Computed values

Crystal & Space group & Case & Functional & Remark & Result \\
\hline
4H-silicon carbide & - & Cl_C–F_i complex & HSE06 hybrid DFT & - & (+2/+1) charge transition level above the VBM 2.25 eV; (+2/+1) charge transition level below the CBM 0.89 eV; (+1/0) charge transition level above the VBM 2.51 eV; (+1/0) charge transition level below the CBM 0.63 eV; (0/-1) charge transition level above the VBM 2.98 eV; (0/-1) charge transition level below the CBM 0.16 eV \\
Sm2CoScO6 & P21/c & Sc vacancy & HSE06 hybrid DFT & further charges may be stable; 4f levels left out & (0/-2) charge transition level above the VBM 0.62 eV; (0/-2) charge transition level below the CBM 3.68 eV; (-2/-3) charge transition level above the VBM 1.35 eV; (-2/-3) charge transition level below the CBM 2.95 eV \\
monoclinic zirconium dioxide & P2_1/c & Ge_Zr–Sr_Zr complex & PBE0 & - & (-2/-4) charge transition level above the VBM 4.62 eV \\
CaCuP & P63/mmc & interstitial H & HSE06 hybrid DFT & - & (0/-1) charge transition level above the VBM 0.01 eV; (0/-1) charge transition level below the CBM 0.40 eV \\
BaAl4S7 & Pmn2_1 & v_Al center, 4b site (0.25, 0.18, 0.42) & HSE06 hybrid DFT & - & (+3/+2) charge transition level above the VBM 0.36 eV; (+3/+2) charge transition level below the CBM 3.79 eV; (+2/+1) charge transition level above the VBM 0.54 eV; (+2/+1) charge transition level below the CBM 3.61 eV; (+1/-1) charge transition level above the VBM 1.40 eV; (+1/-1) charge transition level below the CBM 2.75 eV \\
InAl7N8 & Cm & v_N center, 4b site (0.03, 0.27, 0.19) & r²SCAN with HSE06 band edges & further charges may be stable & (0/-1) charge transition level above the VBM 4.46 eV; (0/-1) charge transition level below the CBM 0.07 eV \\
c-boron nitride & - & C_N–O_N complex & r2SCAN meta-GGA & - & (+1/0) charge transition level above the VBM -0.07 eV \\
antiferrodistortive STO & - & v_O center, Wyckoff site 4a, x = 0, y = 0, z = 0.25 & DD-RSH-CAM & further charges may be stable; By its imaginary polar vibration the perfect crystal would distort at 0 K, and these numbers are for the undistorted form & (+2/+1) charge transition level above the VBM 4.31 eV; (+2/+1) charge transition level below the CBM 0.00 eV; (+1/0) charge transition level above the VBM 4.31 eV; (+1/0) charge transition level below the CBM 0.00 eV \\
Mg2Ti3O8 & P6_3mc & H_i center & DD-RSH-CAM & further charges may be stable & (+1/0) charge transition level above the VBM 4.72 eV \\
Ba4SeS3 & Cmmm & Pm on Ba's site, site 4g at 0.24 0 0 & r²SCAN+rVV10 with HSE06 band edges & further charges may be stable; 4f levels left out & (+1/0) charge transition level above the VBM 2.96 eV; (+1/0) charge transition level below the CBM 0.04 eV \\
Al5C3N & P6_3/mmc & C_N center & r²SCAN with HSE06 band edges & further charges may be stable & (0/-1) charge transition level above the VBM 0.40 eV; (0/-1) charge transition level below the CBM 1.91 eV \\
trirutile-type lithium hexafluorogermanate & - & S_F center, 8j, frac. coords. 0.31 0.31 0.35 & HSE06 hybrid DFT & further charges may be stable & (0/-1) charge transition level above the VBM 5.57 eV; (0/-1) charge transition level below the CBM 3.24 eV \\
Zn2VN3 & Cmc2_1 & N_i center & HSE06 hybrid DFT & - & (+2/+1) charge transition level above the VBM 0.38 eV; (+2/+1) charge transition level below the CBM 1.97 eV; (+1/0) charge transition level above the VBM 1.54 eV; (+1/0) charge transition level below the CBM 0.81 eV; (0/-1) charge transition level above the VBM 1.86 eV; (0/-1) charge transition level below the CBM 0.49 eV \\
ZnMo2O7 & P21 & Al on Zn's site & HSE06 hybrid DFT & further charges may be stable & (+1/0) charge transition level above the VBM 4.02 eV; (+1/0) charge transition level below the CBM 0.83 eV \\
alpha-quartz silica & P3_221 & H_i center & PBE0 & - & (+1/-1) charge transition level above the VBM 5.52 eV \\
θ-aluminum oxide & C2/m & F_O–Hf_Al complex & HSE06 hybrid DFT & - & (+2/0) charge transition level above the VBM 4.84 eV; (+2/0) charge transition level below the CBM 1.73 eV; (0/-1) charge transition level above the VBM 5.34 eV; (0/-1) charge transition level below the CBM 1.23 eV; (-1/-2) charge transition level above the VBM 6.08 eV; (-1/-2) charge transition level below the CBM 0.49 eV \\